Compound  Space group  Method  Result
Rh$_3$LiSi$_2$  P$\bar{3}$m1  DFT-r2SCAN  unit cell volume 73.02 Å³; number of atoms in the cell 6; volume per atom 12.17 Å³
SnGe$_2$SiO$_8$  Pmmm  MACE-MPA-0+D3(BJ) (machine-learned potential)  volume of the unit cell 118.5 Å³; number of atoms in the cell 12
NiZn2In  P63/mmc  PET-OMat-S (machine-learned potential)  cell volume V 128.7 Å³; number of atoms in the cell 8; volume per atom 16.09 Å³
SnZn$_2$SiO$_6$  R3  rigid-ion Morse (force field)  unit cell volume (hexagonal axes) 303.8 Å³; number of formula units Z 3